Sr2ZrHfO6 [P4/mmm] | PW91 (remark: doubtful) | directionally averaged hole effective mass (harmonic mean): 1.270 m_0
sellaite (MgF₂) | PBE+D3(BJ) | directionally averaged hole effective mass (harmonic mean): 3.008 m_0
ZrGeC₂ [R3m] | LDA (remark: doubtful) | directionally averaged hole effective mass (harmonic mean): 0.679 m_0
B3 ZnO, (001)-plane biaxial strain: +2% | r2SCAN | directionally averaged hole effective mass (harmonic mean): 0.480 m_0 | E_strain: 2.880 meV per atom | mean in-plane stress (negative in compression): 1.798 GPa [experiment: unstrained ZnO (P63mc): hole mass = 0.59 m_e (overall value)]
Ba₄HfZrTi₂O₁₂ [I4/mmm], (001)-plane biaxial strain: +1% | PBEsol (remark: doubtful) | directionally averaged hole effective mass (harmonic mean): 1.196 m_0
cubic BAs [F-43m], -0.8% biaxial strain in the (111) plane | BLYP | directionally averaged hole effective mass (harmonic mean): 0.238 m_0 | E_strain: 1.964 meV per atom | mean in-plane stress (negative in compression): -2.680 GPa
AlBN₂ [R3m] | MS2 | directionally averaged hole effective mass (harmonic mean): 0.808 m_0
LiPN₂ [I-42d] | revPBE | directionally averaged hole effective mass (harmonic mean): 1.256 m_0
Bi₄Sb₂Te₃S₆, nanosheet | r2SCAN | directionally averaged hole effective mass (harmonic mean): 0.950 m_0
rhombohedral LiNbO₃ [R3c], under 16 GPa pressure | LAK (remark: doubtful) | directionally averaged hole effective mass (harmonic mean): 1.652 m_0
KH2PO3S [Cm], -0.5% biaxial strain in the (010) plane | optB88-vdW | directionally averaged hole effective mass (harmonic mean): 5.715 m_0
Al₃As₂Sb [Cm] | PBE+D4 | directionally averaged hole effective mass (harmonic mean): 0.223 m_0
In₂Ga₂AlN₅ [R3m], +3% uniaxial strain parallel to [11-20] | LDA (remark: doubtful) | directionally averaged hole effective mass (harmonic mean): 0.747 m_0
PbSi₅N₈ [I-4] | GFN1-xTB (tight binding) | directionally averaged hole effective mass (harmonic mean): 1.681 m_0 | shear modulus (VRH average): 82.38 GPa | Hill Young's modulus EH: 214.2 GPa | c11: 260.8 GPa | c12: 145.2 GPa
MgZn₃O₄ [P3m1], (0001) biaxial strain, ε∥ = +2%, ε⊥ = 0 | PBEsol | directionally averaged hole effective mass (harmonic mean): 0.593 m_0 | E_strain: 8.763 meV per atom | mean in-plane stress (negative in compression): 5.938 GPa
tetragonal WO3 [P4/ncc], +2.4% biaxial strain in the (001) plane | PBEsol (remark: doubtful) | directionally averaged hole effective mass (harmonic mean): 1.678 m_0
KYS2 [R-3m] | WC | directionally averaged hole effective mass (harmonic mean): 0.541 m_0
MgO [Fm-3m] | PBEsol | directionally averaged hole effective mass (harmonic mean): 0.840 m_0 | shear modulus (VRH average): 127.6 GPa | Hill Young's modulus EH: 302.9 GPa | c11: 300.2 GPa | c12: 91.72 GPa [experiment: shear modulus = 130.8 GPa (periclase, 298 K), Young's modulus = 294.7 GPa (ceramic, 298 K, density 3.506 g/cm3), C11 = 289.2 GPa (rock-salt, single crystal, 293 K), C12 = 95.4 GPa (single crystal, 298 K)]
Mg₂Zn₃S₄Se [R3m] | PBEsol | directionally averaged hole effective mass (harmonic mean): 0.410 m_0
YSc2InN4 [Cmmm] | r2SCAN (remark: doubtful) | directionally averaged hole effective mass (harmonic mean): 0.473 m_0
NaCl-type CaSe, under 4 GPa pressure | PBEsol | directionally averaged hole effective mass (harmonic mean): 0.356 m_0 | shear modulus (VRH average): 40.16 GPa | Hill Young's modulus EH: 100.7 GPa | c11: 159.5 GPa | c12: 22.65 GPa
RbInSe₂ [R-3m] | mBJ | directionally averaged hole effective mass (harmonic mean): 0.700 m_0
w-BN [P63mc] | AM05 | directionally averaged hole effective mass (harmonic mean): 0.692 m_0
ScInN₂ [P4/nmm], periodic 2/2 multilayer | LDA (remark: doubtful: the gap is so narrow that the bands may be inverted) | directionally averaged hole effective mass (harmonic mean): 0.491 m_0
TiSiC₂ [P-4m2], (110)-plane biaxial strain: -2% | BLYP | directionally averaged hole effective mass (harmonic mean): 1.258 m_0 | E_strain: 6.823 meV per atom | mean in-plane stress (negative in compression): -4.497 GPa
Cu₃TeS₃Cl [R3m], (11-20)-plane biaxial strain: +1% | LDA | directionally averaged hole effective mass (harmonic mean): 0.893 m_0
GaBP₂ [P3m1], (0001) biaxial strain, ε∥ = +3.6%, ε⊥ = 0 | SCAN | directionally averaged hole effective mass (harmonic mean): 0.302 m_0 | E_strain: 32.34 meV per atom | mean in-plane stress (negative in compression): 8.439 GPa
3R-AgRhO₂ | PBEsol (remark: doubtful) | directionally averaged hole effective mass (harmonic mean): 2.026 m_0
GaBNP [P3m1], (0001)-plane biaxial strain: -3% | revPBE | directionally averaged hole effective mass (harmonic mean): 0.398 m_0
Zn2STe [R3m] | PBEsol (remark: doubtful: the gap is so narrow that the bands may be inverted) | directionally averaged hole effective mass (harmonic mean): 0.184 m_0
K₃NaTe₂O₆ [P-3], (0001)-plane biaxial strain: -3.6% | r²SCAN+D4 | directionally averaged hole effective mass (harmonic mean): 2.266 m_0 | E_strain: 15.66 meV per atom | mean in-plane stress (negative in compression): -3.798 GPa
BeHgS₂ [R3m], +3.6% uniaxial strain parallel to [0001] | PBE | directionally averaged hole effective mass (harmonic mean): 0.306 m_0